Calculated properties

Q: What does r²SCAN give for VFeIr2 [#123]?
A: The V 3d electron count per atom (filled states) is 3.8, the band center ε_3d − EF of occupied V states is -2.44 eV, the Fe 3d electron count per atom (filled states) is 6.6, the band center ε_3d − EF of occupied Fe states is -3.13 eV, the Ir 5d electron count per atom (filled states) is 8.0 and the band center ε_5d − EF of occupied Ir states is -3.49 eV.

Q: What does r²SCAN give for TaPtGe [P21/m]?
A: The formation energy from the elements is -0.38 eV per atom.

Task: estimate the r2SCAN+rVV10 result for Na4ZnAs2 [#166].
Answer: effective mass of conduction electrons within the a–b plane 0.22 mₑ and electron effective mass along the c axis 0.17 mₑ

Q: What does r²SCAN give for ScZr5N4 [#12]?
A: The volume-specific absorption cross-section σ_abs/V of a small sphere in H₂O (400–700 nm) is 19 μm²/μm³ and the volume-specific absorption cross-section σ_abs/V of a small sphere in H₂O (700–1350 nm) is 6.3 μm²/μm³.

Task: estimate the r²SCAN result for the 121Sb Mössbauer spectrum of GaSbO4 [I41md].
Answer: chemical isomer shift of antimony with respect to InSb 8.35 mm/s, signed quadrupole coupling constant (QCC) of Sb -2.95 mm/s, Sb-site Vzz 6.73 ×10²¹ V/m² and EFG asymmetry (Sb) 0.81

Task: estimate the r²SCAN result for YbTaRu2 [#123].
Answer: volume-specific absorption cross-section σ_abs/V of a small sphere in H₂O (400–700 nm) 11 μm²/μm³ and volume-specific absorption cross-section σ_abs/V of a small sphere in H₂O (700–1350 nm) 4.7 μm²/μm³

Task: estimate the sX-LDA result for the (010) surface plane of Cs2NH5 [#8] (10.9 Å film).
Answer: surface ionisation energy 3.59 eV

Task: estimate the r²SCAN result for TaNbNiP [#11].
Answer: C46 -17.6 GPa

Q: What does r2SCAN with HSE06 band edges give for zirconium replacing yttrium (Zr_Y) in Sr6Y2Ga4O15 [#5] (remark: further charges may be stable)?
A: The transition level ε(+/-) measured from the VBM is 4.28 eV and the transition level ε(+/-) measured down from the CBM is 0.95 eV.

Q: What does r2SCAN + spin-orbit coupling give for electron transport in Ga3AsTe2Se [#8] (remark: The undoped crystal's own electrons and holes change the coefficient by 10 μV/K or more up to 10¹⁸ per cm³ at 900 K, and the second set's often at heavier doping and lower temperature too. Those values hang on the gap, and on giving electrons and holes the same relaxation time. r2SCAN usually makes a gap too narrow. HSE06 gives these bands a gap of 1.31 eV)?
A: The Seebeck coefficient α for a doping density of 1e+18/cm³ at 600 K is -472 μV K⁻¹, the Seebeck coefficient α for a doping density of 1e+19/cm³ at 600 K is -290 μV K⁻¹, the Seebeck coefficient α for a doping density of 1e+20/cm³ at 600 K is -145 μV K⁻¹ and the Seebeck coefficient α for a doping density of 1e+21/cm³ at 600 K is -51 μV K⁻¹.

Task: estimate the r2SCAN+rVV10 result for Li3TaMo2Os2Ir4 [#71].
Answer: shear modulus μ 118 GPa and Young's modulus 307 GPa

Task: estimate the LAK result for TiNbAl6 [#12] (remark: doubtful: it includes the strain energy of another functional's geometry).
Answer: formation energy from the elements -0.46 eV per atom